Calculated properties

With r2SCAN+rVV10, we obtain for amorphous Sb31Te69 (remark: a learned potential made the glass) a density of 5.862 g/cm3, an E-modulus of 20.551 GPa, a mean coordination of 2.627, a bond length (mean) of 2.901 Å and a ΔE_form of 0.025 eV/atom.
With r2SCAN+U, we obtain for monoclinic Sr2YMn2O7 in P21/m, no. 11 a density of 5.54 g/cm3.